Calculated properties

Li13ScHf5N12 [P31m] was studied in r²SCAN, where its M_tot equals 0.00 μB per formula unit. Within r2SCAN+rVV10, MgSc2HfTe6 [P-31m] is found to have a total magnetic moment per formula unit of 0.00 μB.